Calculated properties

r2SCAN+U run on cubic Mg3NiO4 (space group Pm-3m, no. 221), 300 K finished: frequency below which heat is carried in 100 nm grains (50%) = 199 cm-1, frequency below which heat is carried in 100 nm grains (90%) = 408 cm-1
HSE06 hybrid DFT run on O interstitial at the interface between Si0.75Ge0.25 and the Si(110) substrate, at a coverage of 1.19 × 10¹⁴ atoms cm⁻² (remark: the alloy is an ordered stand-in) finished: energy relative to the main interface site (as an interstitial, in the interior of Si) = 0.11 eV, energy relative to the main interface site (as an interstitial, in the interface) = 0.00 eV, energy relative to the main interface site (as an interstitial, in the interior of Si0.75Ge0.25) = 0.01 eV
r2SCAN meta-GGA run on tetragonal NaRbK2OI2 (space group I4mm, no. 107) finished: theoretical band gap = 1.8 eV
r2SCAN with spin–orbit coupling run on ZrGeO4 (space group I41/a), holes finished: highest power factor over relaxation time (300 K) = 26 ×10¹⁰ W/(m K² s), highest power factor over relaxation time (600 K) = 39 ×10¹⁰ W/(m K² s), highest power factor over relaxation time (900 K) = 43 ×10¹⁰ W/(m K² s)
r2SCAN meta-GGA run on hexagonal Sr6MnN5 (space group P63/mcm, no. 193) finished: mean electron effective mass = 4.40 m_e
r2SCAN meta-GGA run on hexagonal V4SnC2Sb (space group P-6m2, no. 187) finished: colour CIELAB (L*) = 76, colour CIELAB (a*) = 2, colour CIELAB (b*) = 5, colour CIELAB (C*) = 5
PBEsol+DMFT run on monoclinic ZrMnIn3 (space group P2/m, no. 10) (remark: not the ground state) finished: largest lasting moment of a d shell in the paramagnet = 3.698 μB, largest instantaneous moment of a d shell = 3.809 μB
r2SCAN meta-GGA run on CsCdP3O9 (space group Pnma) finished: energy above hull = 0.0 meV/atom, cohesive energy = 4.97 eV/atom, density = 3.48 g/cm³
vdW-DF-cx run on orthorhombic PbSn (space group Pmna, no. 53) finished: density of states within about 0.2 eV of the Fermi level = 0.201 states/eV per atom
r2SCAN with HSE06 band edges run on tetragonal SrTiN2 (space group P4/nmm, no. 129), Sr interstitial, optimal growth conditions for forming the defect (remark: further charges may be stable) finished: formation energy with Fermi level at valence band top (charge +1) = 2.10 eV, formation energy with Fermi level at valence band top (charge 0) = 4.04 eV
r2SCAN with spin–orbit coupling run on CsAgPtBr6 (space group P312) finished: valence spin splitting = 12 meV, conduction spin splitting = 9 meV
r2SCAN+D4 run on monoclinic SbTeSe3 (space group P21/m, no. 11), external pressure of 1.5 GPa finished: theoretical band gap = 0.0 eV